Computed values

wurtzite ZnO [P63mc]
functional: CHGNet 0.3.0 (machine-learned potential)
unit cell volume: 49.60 Å³
number of formula units Z: 2

gamma-indium monoselenide [R3m, no. 160]
functional: SevenNet-l3i5+D3(BJ) (machine-learned potential)
cell volume (hexagonal axes, Z = 6): 357.4 Å³

Ti6LiAs2 [P-62m]
functional: r2SCAN meta-GGA
volume of the unit cell (Z = 1): 142.2 Å³

ordered SnS0.5Se0.5 [Pmm2, no. 25]
functional: PET-OMat-S (machine-learned potential)
unit cell volume: 107.1 Å³
number of atoms in the cell: 4

Cs2NaAsCl6 [Fm-3m, no. 225]
functional: r2SCAN+rVV10
unit cell volume: 1132 Å³
number of atoms in the cell: 40

Pt3ZnO4 [Pm-3n]
functional: SevenNet-0 (machine-learned potential)
unit cell volume (16 atoms): 195.9 Å³

CaSe7O15 [Pm, no. 6]
functional: r2SCAN+rVV10
cell volume: 328.4 Å³
number of formula units Z: 1
volume per atom: 14.28 Å³

HfTaC2 [P4/mmm, no. 123]
functional: DFT (PBE)
unit-cell volume: 47.21 Å³
number of atoms in the cell: 4
volume per atom: 11.80 Å³

Fe2Rh3Pt2Ni [Amm2, no. 38]
functional: PET-OMat-S (machine-learned potential)
unit cell volume (16 atoms): 217.6 Å³

CsMg2Hg2As3 [Pmmm]
functional: r2SCAN meta-GGA
cell volume V: 219.4 Å³
number of formula units Z: 1
volume per atom: 27.42 Å³

Ni2GaSb [Pmn21, no. 31]
functional: PET-OMat-S (machine-learned potential)
cell volume V: 123.5 Å³
number of formula units Z: 2

BaErCu3Zn [P3m1, no. 156]
functional: r2SCAN meta-GGA
unit cell volume (6 atoms): 129.3 Å³